Computed values

Formula & Symmetry & System & Method & Remark & Result & experimental value \\
\hline
Au₄AgHf & C2/m, monoclinic & - & r²SCAN & - & permittivity at 633 nm (ε1) 4.7; permittivity at 633 nm (ε2) 13 & - \\
AgAu & I4₁/amd, tetragonal & initial symmetry I41/amd & PET-OMat-S (machine-learned potential) & - & volume 17.8 Å³ per atom & - \\
Mn₂LaAsN₂ & P2₁/m, monoclinic & - & r²SCAN & - & resistivity times mean free path along worst axis 746 ×10⁻¹⁶ Ω m² & - \\
bcc Ar & Im-3m & - & SCAN & - & electron effective mass 0.62 electron masses & Ar (solid, Fm-3m): electron mass = 0.5 m_e (from Wannier series of Xe impurity, impurity exciton spectra) \\
Zn(H2PO2)2·H2O & P21/c & - & r2SCAN with spin–orbit coupling & - & r2SCAN gap with the coupling 5.50 eV & - \\
Al₆RuRh₅ & Cmmm, orthorhombic & - & PET-OMat-S (machine-learned potential) & - & bulk modulus 193 GPa & - \\
RuNiTeO₆ & P3̄1c, trigonal & - & r²SCAN & - & Curie temperature 314 K; mean field temperature 465 K; magnon bandwidth 218 meV & - \\
TiC(100)/Cs₂S(001) interface & - & - & r2SCAN+rVV10 & - & shortest distance across 2.57 Å; interface dipole 2.14 eV & - \\
FrH₂AsO₄ & Fdd2, orthorhombic & - & r²SCAN & - & nearest neighbours (H–O) 1.02 Å; nearest neighbours (As–O) 1.66 Å; nearest neighbours (Fr–O) 3.13 Å & - \\
Ga₅N₂As₂Sb & R3m, rhombohedral & - & PBEsol & - & lowest optical phonon at the zone centre (negative if imaginary) 33.82 cm⁻¹ & - \\
tetragonal WSrO₄ & - & Nd_Sr defect & HSE06 & further charges may be stable; 4f levels left out & transition level above valence band (+1/0) 5.17 eV; transition level below conduction band (+1/0) 0.88 eV & - \\
RuBe₂H₆ & Fm3̄m, cubic & - & r²SCAN & - & calculated band gap 2.90 eV & - \\
CuNpAs₂ & P4/nmm, tetragonal & 237Np Mössbauer spectrum & r²SCAN & - & isomer shift against NpAl2 (Np) 19 mm/s & - \\
LaPuZn2Sb2O2 & P4mm & - & r²SCAN & - & calculated band gap 0.21 eV & - \\
PaNi₃O₆ & R3, rhombohedral & - & r2SCAN+U & - & energy above hull 118 meV/atom; density 7.60 g/cm³; formation energy with spin-orbit coupling -2.026 eV/atom & - \\
BaCaCdP2 & Cmc21 & on the lattice of BaCaZnP2 & AM05 & - & hole mass (harmonic mean over directions) 0.320 m_e & - \\